DFT results

With HSE, we obtain for monoclinic La1 Pu2 Se6 Tl3 (C2/m) a computed band gap of 2.1 eV.
Calculations on orthorhombic Be1 Hg1 Te2 (Pmc2₁) with r2SCAN+rVV10 yield a computed least direct gap of 1.10 eV.
Calculations on monoclinic Al1 Cs4 In3 Te8 (Cc) with r2SCAN+rVV10 yield a bulk modulus of 19 GPa.
With r2SCAN+D3, we obtain for D019 Mn₃Ge a spin moment of Mn of 3.59 μB. Experimentally, it has an ordered moment of 2.4 μB (D0_19, for Mn, 77 K, composition Mn3.4Ge).
Calculations on rhombohedral Mg1 Mn1 Se2 (R3m) with r2SCAN+rVV10 (remark: without LO-TO splitting) yield a highest zone-center phonon of 289 cm-1.
Calculations on Sr2CoPdO4 (Pmn21) with r2SCAN+U yield a computed band gap of 0.5 eV.
Calculations on orthorhombic Au3 Cr1 (Pmmn) with r²SCAN yield a states at Fermi level with spin-orbit coupling of 0.29 per eV per atom.
Calculations on Zr3Ir2Pd (Cmmm) with r²SCAN yield a width of hyperbolic range of 0.00 eV and a mean interband ε2 from 800 to 2500 nm of 46.